Formula	Space group	Theory	Remark	Magnetic moment per formula unit [μB]
Li4WO5	I4, no. 79	HSE06	-	0.00
Fe3Co4PtPd4	Pmm2, no. 25	LDA	another spin order may be lower	16.83
Heusler Co2MnSb	-	PBE	-	6.0
ScMgZrCu	P4mm, no. 99	r2SCAN	-	0.33
BeAlON	R3m	HSE06	-	0.00
InRe3N6	P6_3/mcm, no. 193	r2SCAN	-	0.00
A-site-ordered spinel CuInCr4S8	-	r2SCAN	-	0.00
Mn3Al2Si3O12 garnet	-	BEEF-vdW	in its own antiferromagnetic order	0.00
K2Sr2W3O12	C2, no. 5	r2SCAN	-	0.00
KScMnCl6	P312, no. 149	PBEsol	another spin order may be lower	5.00
D024 TiPd3	P6_3/mmc, no. 194	r2SCAN	-	0.00
Eu2CuN2	I4/mmm	r2SCAN	-	13.0
Fe2PtNi	R-3m, no. 166	vdW-DF-cx	another spin order may be lower	6.38
Ba3ReO5Cl2	Cmcm, no. 63	r2SCAN	-	0.00
SrTh2SiBi2	P-3m1, no. 164	r2SCAN+rVV10	-	0.00
CrBi3As	P3, no. 143	r2SCAN+rVV10	the magnetic order is undecided	0.46
L12 Ag3Au	Pm-3m, no. 221	r2SCAN	-	0.00
Sr7GaTi6Ir2O24	P1, no. 1	r2SCAN	-	0.00
CsZr2W7Si18N36	P-6m2, no. 187	r2SCAN	-	0.00
KBaYH6	F-43m	r2SCAN	-	0.00
BaTi2Mn2O9	Pmmn, no. 59	r2SCAN	another spin order may be lower	6.01
SrFe2Se6	P-31m	mTASK	another spin order may be lower	5.21
Tl4V2O7	P-3m1, no. 164	r2SCAN	-	0.00
CoPd2Al3	P4/mmm, no. 123	PBEsol	-	0.39